Formula, Symmetry, Case, Theory, S at carrier concentration 1e+18 cm⁻³ and T = 300 K [μV/K], S at carrier concentration 1e+19 cm⁻³ and T = 300 K [μV/K], S at carrier concentration 1e+20 cm⁻³ and T = 300 K [μV/K], S at carrier concentration 1e+21 cm⁻³ and T = 300 K [μV/K]
B20 ruthenium monosilicide, -, free holes, HSE06 + spin-orbit coupling, 620, 422, 232, 91
In2GeSe4, C2/m, holes, HSE06 + spin-orbit coupling, 488, 292, 123, 42